| crystal | symmetry | functional | result |
|---|---|---|---|
| antiperovskite InSc3N | Pm-3m | r2SCAN meta-GGA | cell volume (Z = 1) 88.39 Å³ |
| rock-salt ScS | Fm-3m | DFT-LDA | cell volume 132.2 Å³; number of atoms in the cell 8; volume per atom 16.52 Å³ |
| CaMgRa2Se4 | P2/m | DFT (PBEsol) | unit cell volume (Z = 1) 239.5 Å³; volume per atom 29.94 Å³ |
| D022 Pd3Ta | I4/mmm | DFT (PBE) | cell volume 124.3 Å³; number of formula units Z 2 |
| SrMgAg2Si2 | P-3m1 | TM | cell volume V 121.0 Å³; number of formula units Z 1 |
| Ga3Rh3Fe3Ti2Hf | Imm2 | r2SCAN meta-GGA | unit-cell volume (24 atoms) 322.8 Å³; volume per atom 13.45 Å³ |
| Hf2Ta2CN3 | Pmmm | PET-MAD-S 1.6 (machine-learned potential) | unit cell volume 90.90 Å³; number of formula units Z 1 |
| SrSbNO2 | Ima2 | PET-OMAD-S (machine-learned potential) | conventional cell volume (20 atoms) 264.1 Å³ |
| GaAu2Te3 | Cc | DFT (PBEsol) | unit cell volume 705.2 Å³; number of atoms in the cell 24 |
| ZnNi2La2 | C2/m | r2SCAN meta-GGA | unit cell volume (Z = 2) 203.4 Å³ |
| V10ScZr | C2/m | DFT (PBEsol) | unit cell volume (24 atoms) 345.1 Å³ |
| LaCaNaCl6 | P3 | PET-MAD-S 1.6 (machine-learned potential) | unit cell volume 214.1 Å³; number of formula units Z 1 |
| ClO2 | Pbca | r2SCAN+rVV10 | unit cell volume (24 atoms) 362.9 Å³ |
| In3ZnBa | I4mm | DFT (PBEsol) | cell volume (Z = 2) 264.5 Å³ |
| W3Te4 | P63/m | HSE06 hybrid DFT | volume of the unit cell (14 atoms) 333.2 Å³; volume per atom 23.80 Å³ |
| Pt2SiGe2 | R3m | PET-OMAD-S (machine-learned potential) | conventional cell volume (hexagonal axes) 610.3 Å³; number of formula units Z 6 |
| AlGa3Sb4 | Cc | PET-OMAD-S (machine-learned potential) | unit cell volume 917.4 Å³; number of formula units Z 4 |
| Sn3GeSi3 | Cm | r2SCAN meta-GGA | volume of the conventional unit cell 735.5 Å³; number of formula units Z 4; volume per atom 26.27 Å³ |
| Zn2SrP2 | P-3m1 | r2SCAN meta-GGA | unit cell volume 102.1 Å³; number of atoms in the cell 5 |
| NbTe2 | R3m | optPBE-vdW | unit-cell volume (hexagonal axes) 253.4 Å³; number of atoms in the cell 9 |
| CuNb | P2/m | vdW-DF3-opt2 | cell volume V (6 atoms) 88.03 Å³ |
| Be4ZnO5 | P2_1 | r2SCAN meta-GGA | cell volume V 154.0 Å³; number of atoms in the cell 20 |
| EuLiCl3 | R3c | r2SCAN+rVV10 | unit cell volume (hexagonal axes, Z = 6) 703.2 Å³ |
| Au4O3 | I4_1/amd | BEEF-vdW | unit cell volume 490.5 Å³; number of formula units Z 4 |
| Zr3VSe8 | C2/m | r2SCAN+rVV10 | unit cell volume 602.2 Å³; number of atoms in the cell 24; volume per atom 25.09 Å³ |
| Al3In2BN6 | Cm | DFT (PBEsol) | unit cell volume 265.5 Å³; number of formula units Z 2; volume per atom 11.06 Å³ |
| Sc3Au2Hg3 | P-62m | r2SCAN meta-GGA | cell volume V 165.0 Å³; number of atoms in the cell 8 |
| VTi2O4 | Fdd2 | r2SCAN+U | unit cell volume 594.7 Å³; number of atoms in the cell 56; volume per atom 10.62 Å³ |
| Mo2ReSnS8 | Pm | rVV10 | volume of the unit cell (Z = 2) 475.9 Å³ |
| ordered Mg0.75Cd0.25Se | P-43m | HSE06 hybrid DFT | unit cell volume 216.0 Å³; number of atoms in the cell 8; volume per atom 27.00 Å³ |
| SnZnAu2SeTe3 | Cm | PET-OMAD-S (machine-learned potential) | unit-cell volume 473.2 Å³; number of atoms in the cell 16; volume per atom 29.58 Å³ |
| InBr2 | Pnna | r2SCAN+rVV10 | unit cell volume (24 atoms) 829.2 Å³; volume per atom 34.55 Å³ |